Simulation summary

Calculations on Ra₂LuMoO₆ in Immm with r2SCAN+U yield an average spin moment per Mo atom including induced moments of 1 μ_B.